## MgZrF6 (magnesium hexafluorozirconate) (#201)
r2SCAN results
unit cell volume (32 atoms): 497.9 Å³

## ZrSi3C4 (#160)
PET-OMAD-S+D3(BJ) (machine-learned potential) results
conventional cell volume (hexagonal axes): 275.8 Å³
number of atoms in the cell: 24

## LiTePSe (#160)
SCAN+rVV10 results
cell volume V (hexagonal axes, 12 atoms): 312.4 Å³

## ZnIn2SnAs4 (#121)
r2SCAN results
unit-cell volume: 430.0 Å³
number of formula units Z: 2
volume per atom: 26.88 Å³

## SrPdAl3 (#107)
MACE-MPA-0 (machine-learned potential) results
volume of the conventional unit cell (Z = 2): 210.8 Å³

## BaZnGa3 (I-4m2)
PBEsol results
unit cell volume: 213.4 Å³
number of atoms in the cell: 10

## PbSiO3 (lead metasilicate) (#221)
r2SCAN results
cell volume V: 51.15 Å³
number of formula units Z: 1
volume per atom: 10.23 Å³

## Li2ZrGeTe4 (#10)
r2SCAN+rVV10 results
cell volume: 207.3 Å³
number of atoms in the cell: 8

## TiAlBrCl5 (#1)
PBEsol results
unit cell volume (8 atoms): 172.7 Å³

## PN2H (phospham) (#19)
PBE results
unit-cell volume: 160.6 Å³
number of formula units Z: 4

## Cs3Rb2AuSb2 (#166)
r2SCAN results
unit cell volume (hexagonal axes, Z = 3): 1041 Å³

## Co2Al9 (#14)
r2SCAN results
conventional cell volume (Z = 2): 323.2 Å³